DFT results

Task: estimate the r2SCAN+rVV10 result for SnClI [Pnma, #62] (+1% uniaxial strain along [010]).
Answer: d_max from Sn to its first coordination shell 3.082 Å and mean ε_trans -0.387 %